When unstrained TiC (Fm-3m) is measured, the resistivity is 70 μΩ cm (ceramic, 293 K). When unstrained TiC (cubic, Fm-3m) is measured, the resistivity is 52.5 μΩ cm. Within r²SCAN, rock-salt TiC (Fm-3m) (+1.5% uniaxial strain along [001]) is found to have a lowest zone-centre optic mode frequency (negative when imaginary) of 472.5 cm-1, a ρph(300 K) in the ab plane of 12.10 μΩ-cm, a c-axis ρe-ph at 300 K of 13.21 μΩ-cm, a λep of 0.213 and an electron MFP at 300 K of 21.66 nm.
Sr2BiF2 (#139) was studied in r2SCAN+rVV10, where its B0 equals 49 GPa.